First-principles data

compound & symmetry & method & result \\
\hline
In2SbBi & P4mm & DFT-LDA & volume of the conventional unit cell (Z = 1) 113.1 Å³; volume per atom 28.28 Å³ \\
orthorhombic BaPd₂Zn₂ & Fmmm & r2SCAN meta-GGA & unit cell volume (20 atoms) 423.2 Å³ \\